Task: estimate the DFT-r2SCAN result for Bi₂MgTe₄ in #166.
Answer: r²SCAN bandgap excluding SOC 1.04 eV